{"formula": "VHf2Se3Te3", "sg": "P3m1", "case": "at the lattice parameters of Hf2TaSe3Te3", "xc": "PBEsol+DMFT", "coefficient of the T-linear term in the electronic heat capacity [mJ/(mol K²)]": 42.489}
{"formula": "NiCoGe", "sg": "I4mm", "xc": "PBEsol+DMFT", "coefficient of the T-linear term in the electronic heat capacity [mJ/(mol K²)]": 7.098}
{"formula": "CuAu2Ti", "sg": "P4/mmm", "case": "(110) facet, film 6.3 angstroms in thickness", "xc": "PBEsol+DMFT", "coefficient of the T-linear term in the electronic heat capacity [mJ/(mol K²)]": 15.876}
{"formula": "Al2CuPtRu2", "sg": "Cmmm", "xc": "PBEsol+DMFT", "coefficient of the T-linear term in the electronic heat capacity [mJ/(mol K²)]": 12.462}
{"formula": "RuSr2S4", "sg": "I4/mmm", "xc": "PBEsol+DMFT", "coefficient of the T-linear term in the electronic heat capacity [mJ/(mol K²)]": 13.916}
{"formula": "BaPdO3", "sg": "Pm-3m", "xc": "PBEsol+DMFT", "coefficient of the T-linear term in the electronic heat capacity [mJ/(mol K²)]": 3.270}
{"formula": "Al3Ni2", "sg": "I4/mmm", "case": "under uniaxial strain of +1.2% in the [100] direction", "xc": "PBEsol+DMFT", "coefficient of the T-linear term in the electronic heat capacity [mJ/(mol K²)]": 3.105}
{"formula": "CuIrO3", "sg": "C2/m", "xc": "PBEsol+DMFT", "coefficient of the T-linear term in the electronic heat capacity [mJ/(mol K²)]": 15.350}
{"formula": "AlCuNiZr", "sg": "F-43m", "xc": "PBEsol+DMFT", "coefficient of the T-linear term in the electronic heat capacity [mJ/(mol K²)]": 4.488}
{"formula": "Ni5Mg", "sg": "P-62m", "xc": "PBEsol+DMFT", "coefficient of the T-linear term in the electronic heat capacity [mJ/(mol K²)]": 73.02}
{"formula": "D019 Fe3Ge", "xc": "PBEsol+DMFT", "coefficient of the T-linear term in the electronic heat capacity [mJ/(mol K²)]": 100.00}
{"formula": "Nb2PtTe6", "sg": "C2/m", "xc": "PBEsol+DMFT", "coefficient of the T-linear term in the electronic heat capacity [mJ/(mol K²)]": 10.782}
{"formula": "anti-rutile Ti2N", "xc": "PBEsol+DMFT", "coefficient of the T-linear term in the electronic heat capacity [mJ/(mol K²)]": 4.545}
{"formula": "ordered In0.5Ga0.5Ni", "sg": "P4/mmm", "xc": "PBEsol+DMFT", "coefficient of the T-linear term in the electronic heat capacity [mJ/(mol K²)]": 2.290}
{"formula": "Al2RhTa", "sg": "P4/mmm", "xc": "PBEsol+DMFT", "coefficient of the T-linear term in the electronic heat capacity [mJ/(mol K²)]": 3.212}
{"formula": "Sr2Ni3", "sg": "Cmce", "case": "(110) surface, 6.7 Å film", "xc": "PBEsol+DMFT", "coefficient of the T-linear term in the electronic heat capacity [mJ/(mol K²)]": 25.145}